Calculated properties

crystal  symmetry  case  functional  remark  result
orthorhombic KCuS  Pnma  S vacancy (V<sub>S</sub>)  HSE06  further charges may be stable  transition level above valence band (+1/0) 0.49 eV; transition level below conduction band (+1/0) 2.45 eV
rhombohedral Sr<sub>7</sub>Hf(BO<sub>3</sub>)<sub>6</sub>  R-3  substitutional Li on the Sr site (Li<sub>Sr</sub>), Wyckoff position 18f (0.04, 0.46, 0.32)  HSE06  further charges may be stable  transition level above valence band (0/-1) 0.95 eV; transition level below conduction band (0/-1) 5.17 eV
a-Al<sub>0.5</sub>N<sub>0.5</sub>  -  substitutional Si on the Al site (Si<sub>Al</sub>), averaged over sites  HSE06  this method failed its lab check in oxides; a learned potential made the glass  transition level above valence band (0/-1) 2.48 eV; transition level below conduction band (0/-1) 1.03 eV; transition level above valence band (+1/-1) 2.72 eV; transition level below conduction band (+1/-1) 0.80 eV
orthorhombic Sc<sub>2</sub>Mo<sub>3</sub>O<sub>12</sub>  -  substitutional vanadium on the Sc site  HSE06  -  transition level above valence band (+2/+1) 1.26 eV; transition level below conduction band (+2/+1) 3.89 eV; transition level above valence band (+1/0) 2.52 eV; transition level below conduction band (+1/0) 2.62 eV; transition level above valence band (0/-1) 4.38 eV; transition level below conduction band (0/-1) 0.76 eV
KGeO(PO4)  Pna21  As on Ge's site, site 4a at 0.25 0.75 0.81  r2SCAN with HSE06 band edges  further charges may be stable  transition level above valence band (+1/-1) 3.83 eV; transition level below conduction band (+1/-1) 1.81 eV
orthorhombic BaAl<sub>4</sub>O<sub>7</sub>  Pnma  substitutional Eu on the Ba site (Eu<sub>Ba</sub>)  r2SCAN with HSE06 band edges  -  transition level above valence band (+1/0) 2.49 eV; transition level below conduction band (+1/0) 3.54 eV
triclinic K<sub>3</sub>AlAs<sub>2</sub>  P-1  substitutional Se on the As site (Se<sub>As</sub>), Wyckoff position 2i (0.13, 0.91, 0.54)  HSE06  -  transition level above valence band (+1/0) 1.12 eV; transition level below conduction band (+1/0) 0.03 eV
orthorhombic Sr<sub>2</sub>TbAlSe<sub>5</sub>  Cmc2<sub>1</sub>  Sr vacancy (V<sub>Sr</sub>), at (0, 0.12, 0), Wyckoff 4a  DD-RSH-CAM  further charges may be stable; 4f levels left out  transition level above valence band (+2/0) 0.79 eV; transition level below conduction band (+2/0) 2.10 eV; transition level above valence band (0/-2) 0.86 eV; transition level below conduction band (0/-2) 2.03 eV
orthorhombic Bi<sub>3</sub>GaS<sub>6</sub>  Cmc2<sub>1</sub>  substitutional Si on the Ga site (Si<sub>Ga</sub>)  r2SCAN+rVV10 with HSE06 band edges  -  transition level above valence band (+1/0) 2.14 eV; transition level below conduction band (+1/0) 0.00 eV
AgCu2PS4  #31  Nd at the Ag position  DD-RSH-CAM  further charges may be stable; 4f levels left out  transition level above valence band (+2/0) 1.49 eV; transition level below conduction band (+2/0) 1.37 eV
In4AsP3  P-43m  Se on P's site  DD-RSH-CAM  further charges may be stable  transition level above valence band (+1/0) 1.18 eV; transition level below conduction band (+1/0) 0.00 eV
Al4SiO8  C2/m  interstitial H  DD-RSH-CAM  -  transition level above valence band (+1/-1) 5.83 eV; transition level below conduction band (+1/-1) 3.06 eV
monoclinic Zn<sub>3</sub>O(SO<sub>4</sub>)<sub>2</sub>  P2<sub>1</sub>/m  substitutional C on the O site (C<sub>O</sub>), 2e site (0.63, 0.25, 0.26)  HSE06  -  transition level above valence band (-1/-2) 4.29 eV; transition level below conduction band (-1/-2) 1.33 eV
a-La<sub>0.1818</sub>Si<sub>0.1818</sub>O<sub>0.6364</sub>  -  substitutional P on the La site (P<sub>La</sub>), averaged over sites  r2SCAN  the same calculation in HSE06 failed its lab check; a learned potential made the glass  transition level above valence band (+2/+1) 3.39 eV; transition level above valence band (+1/0) 1.30 eV; transition level above valence band (0/-1) 3.84 eV; transition level above valence band (+2/0) 2.34 eV
orthorhombic CuInHfS<sub>4</sub>  Imma  substitutional Al on the Hf site (Al<sub>Hf</sub>)  HSE06  -  transition level above valence band (0/-1) 0.02 eV; transition level below conduction band (0/-1) 1.28 eV
LiBeP  P4/nmm  C on P's site  r2SCAN with HSE06 band edges  -  transition level above valence band (0/-1) 0.03 eV; transition level below conduction band (0/-1) 1.74 eV
monoclinic La<sub>2</sub>MgPtO<sub>6</sub>  P2<sub>1</sub>/c  substitutional N on the O site (N<sub>O</sub>), 4e site (0.26, 0.71, 0.04)  HSE06  -  transition level above valence band (+1/0) 0.91 eV; transition level below conduction band (+1/0) 2.99 eV; transition level above valence band (0/-1) 1.68 eV; transition level below conduction band (0/-1) 2.22 eV
wurtzite GaN  P63mc  P on N's site next to interstitial N  r2SCAN  P_N–N_i(+3) has rearranged away from the named sites  transition level above valence band (+3/+1) 0.97 eV
rutile GeO2  P42/mnm  vacancy of Ge next to interstitial H  PBE0  the host may rearrange around v_Ge–H_i(0); v_Ge–H_i can rearrange into a lower defect  transition level above valence band (0/-2) 1.81 eV
tetragonal Ga<sub>4</sub>SnSb<sub>2</sub>Se  I-42m  H interstitial defect (H<sub>i</sub>)  HSE06  -  transition level above valence band (+1/0) 0.67 eV; transition level below conduction band (+1/0) 0.00 eV
Ca6HfO8  Fm-3m  Hf on Ca's site  r2SCAN with HSE06 band edges  -  transition level above valence band (+2/+1) 5.03 eV; transition level below conduction band (+2/+1) 0.82 eV; transition level above valence band (+1/0) 5.38 eV; transition level below conduction band (+1/0) 0.47 eV; transition level above valence band (0/-1) 5.64 eV
monoclinic Pb<sub>3</sub>ZrTi<sub>2</sub>O<sub>9</sub>  Cm  O vacancy (V<sub>O</sub>), at (0.12, 0, 0.66), Wyckoff 2a  DD-RSH-CAM  further charges may be stable  transition level above valence band (+2/0) 3.08 eV; transition level below conduction band (+2/0) 0.92 eV
triclinic Ca<sub>2</sub>TiSnSi<sub>2</sub>O<sub>10</sub>  P-1  substitutional Al on the Si site (Al<sub>Si</sub>)  r2SCAN with HSE06 band edges  -  transition level above valence band (0/-1) 1.25 eV; transition level below conduction band (0/-1) 3.79 eV
Y3CuSiS7  P63  N on S's site, site 6c at 0.11 0.58 0.74  r2SCAN with HSE06 band edges  -  transition level above valence band (+1/-1) 0.52 eV; transition level below conduction band (+1/-1) 2.23 eV
monoclinic Y(CN<sub>2</sub>)F  P2<sub>1</sub>/m  F vacancy (V<sub>F</sub>)  r2SCAN with HSE06 band edges  -  transition level above valence band (+1/0) 3.75 eV; transition level below conduction band (+1/0) 0.81 eV; transition level above valence band (0/-1) 4.01 eV; transition level below conduction band (0/-1) 0.54 eV
BaHfSi3O9  P-6c2  N on O's site, site 6k at 0.42 0.28 0.25  r2SCAN with HSE06 band edges  further charges may be stable  transition level above valence band (0/-1) 2.57 eV; transition level below conduction band (0/-1) 3.90 eV
Hf2ON2  P1  Si on N's site, site 1a at 0.98 0.2 0.92  HSE06  further charges may be stable  transition level above valence band (+3/+1) 1.95 eV; transition level below conduction band (+3/+1) 1.22 eV; transition level above valence band (+1/-1) 2.33 eV; transition level below conduction band (+1/-1) 0.84 eV
tetragonal ZnBr<sub>2</sub>  I4<sub>1</sub>/acd  Cu interstitial defect (Cu<sub>i</sub>)  HSE06  -  transition level above valence band (+1/-1) 3.75 eV
Zn4Se3S  R3m  interstitial H  DD-RSH-CAM  -  transition level above valence band (+1/-1) 2.05 eV; transition level below conduction band (+1/-1) 1.04 eV
Mg2Al4Si5O18  Cccm  Mg vacancy  HSE06  further charges may be stable  transition level above valence band (-1/-2) 1.89 eV; transition level below conduction band (-1/-2) 4.84 eV
alpha-YSF  P4/nmm  interstitial H  DD-RSH-CAM  -  transition level above valence band (+1/0) 2.75 eV; transition level below conduction band (+1/0) 0.02 eV
monoclinic Ge<sub>2</sub>SeS  P2<sub>1</sub>/m  H interstitial defect (H<sub>i</sub>)  r2SCAN+rVV10 with HSE06 band edges  -  transition level above valence band (+1/-1) 0.74 eV; transition level below conduction band (+1/-1) 0.80 eV